Simulation summary

TaCu3 in Fm-3m / mBEEF / volume of the conventional unit cell 204.8 Å³ / number of formula units Z 4
La5AsSe4 in I4/mmm / r2SCAN+rVV10 / volume of the conventional unit cell (Z = 2) 567.2 Å³
Ga2AlAs3 in P3m1 / PET-OMAD-S+D3(BJ) (machine-learned potential) / volume of the unit cell 132.6 Å³ / number of atoms in the cell 6 / volume per atom 22.10 Å³
Zr2AlC MAX phase in P6_3/mmc / DFT (PBEsol) / unit cell volume 135.9 Å³ / number of formula units Z 2
Sr2Rh in Fm-3m / DFT (PBEsol) / unit cell volume (12 atoms) 372.1 Å³
Zr3Te2 in I4/mmm / rev-vdW-DF2 / unit cell volume (10 atoms) 251.2 Å³ / volume per atom 25.12 Å³
Li4Zn2SiGeO8 in Pm / SevenNet-0 (machine-learned potential) / unit cell volume 174.2 Å³ / number of atoms in the cell 16
Dy2BiO2 in I4/mmm / PET-OMat-S (machine-learned potential) / unit cell volume (10 atoms) 204.9 Å³
Co3Al2Si3O12 in Ia-3d / r2SCAN+U / unit-cell volume 1504 Å³ / number of atoms in the cell 160
Mg2Ti4CN in P-3m1 / mBEEF / volume of the conventional unit cell 118.9 Å³ / number of atoms in the cell 8
Hf4ZrCu in P4/mmm / SevenNet-l3i5 (machine-learned potential) / unit cell volume 125.0 Å³ / number of formula units Z 1 / volume per atom 20.83 Å³
BaMnFeP2O8 in R3 / CHGNet 0.3.0 (machine-learned potential) (remark: not the ground state) / unit cell volume (hexagonal axes) 512.3 Å³ / number of atoms in the cell 39
Ti5CuBi3 in P63/mcm / revTPSS / cell volume V (Z = 2) 329.8 Å³
Zr2Ge in I4/mmm / r2SCAN meta-GGA / cell volume (12 atoms) 240.0 Å³ / volume per atom 20.00 Å³
MgCd3Cl8 in R-3m / r2SCAN+rVV10 / conventional cell volume (hexagonal axes) 868.0 Å³ / number of formula units Z 3
NbWMo2 in Imm2 / PET-OMAD-S (machine-learned potential) / unit cell volume (8 atoms) 127.2 Å³